At the r²SCAN level, CaCu5-type LaCu5 shows a R(450 nm) of 46 %, a R(550 nm) of 51 %, a R(633 nm) of 60 % and a R(650 nm) of 64 %.
Experiment gives PdSe2 (distorted pyrite-type orthorhombic, Pbca) a band gap of 0.4 eV. According to rVV10, 1T-palladium diselenide has a computed band gap of 0.00 eV.